Calculations on Li4Se3S (P3m1) with PBE0 yield a calculated band gap of 1.97 eV.
Calculations on C₁₀H₁₁BrN₃O₃Re (No. 2) with r2SCAN+rVV10 yield an occupation n_2p per N atom of 3.4, a band center ε_2p − E_VBM of occupied N states of -5.31 eV, an occupation n_1s per H atom of 0.6, a band center ε_1s − E_VBM of occupied H states of -5.48 eV, an occupation n_4p per Br atom of 5.5 and a band center ε_4p − E_VBM of occupied Br states of -1.38 eV.
Calculations on Gd3Mn2C6 (P63/m) with DFT-r2SCAN yield a compression modulus of 132 GPa.
With r2SCAN+rVV10, we obtain for La₈SiAs₃Te₄ (No. 166) an occupation n_5d per La atom of 2.0, an occupation n_4f per La atom of 0.2, a La 4f-band center vs. EF (occupied states) of -2.15 eV, an occupation n_3p per Si atom of 3.0, a Si 3p-band center vs. EF (occupied states) of -1.41 eV and an occupation n_4s per As atom of 1.5.
With r2SCAN+U, we obtain for LiAc3Mn2O9 (P-3m1) an E_above_hull of 0.0 meV per atom, a theoretical density of 8.74 g/cc and a SOC-corrected formation energy of -3.018 eV/atom.
Calculations on amorphous Ge32Se25Te24S19 with r2SCAN+rVV10 (remark: a learned potential made the glass) yield an average Ge Born effective charge Z* of 2.40 e, an average S Born effective charge Z* of -1.68 e, an average Se Born effective charge Z* of -1.36 e and an average Te Born effective charge Z* of -0.45 e.
With r2SCAN+DMFT at 600 K, we obtain for Sc₂Fe₂Ba₃Ge₂O₅ (No. 139) (double counting: following, bands: r2scan, kelvin: 600) a spectral weight on magnetic ions normalised to the total at the poorer edge of the DMFT energy gap, assigned 0 if there is no gap or a broad band sets it of 0.00 %.
Calculations on the point defect Ag_{Zn} in InZn₂AgTe₄ (No. 121) (at the chemical potential limit most favorable to the defect) with r2SCAN+rVV10 with HSE06 band edges yield a formation energy with the Fermi level at midgap of -0.01 eV.
Calculations on Zr₃As (No. 86) with DFT-r2SCAN yield a shear modulus G of 63 GPa and an E-modulus of 161 GPa.
With DFT-HSE06, we obtain for the TaVO₄(0 1 0) surface (No. 14) (9.4 Å thick) a surface EA of 4.55 eV.
Calculations on the C 1s core level of AlCr₂TiC₂ (No. 194) (reference: graphite, in space group 194) with DFT-r2SCAN yield a core-level binding energy referenced to the Fermi level of 281.94 eV, a core-level shift of -2.46 eV, a core-level shift in the initial-state approximation of -1.13 eV and a BE shift due to core-hole screening of -1.33 eV.
Calculations on β-K2SO4-type Cs₂SeO₄ with DFT-r2SCAN yield a C11 of 42.0 GPa, a C12 of 16.9 GPa, a C13 of 16.4 GPa, a C22 of 39.5 GPa, a C23 of 16.5 GPa and a C33 of 39.8 GPa.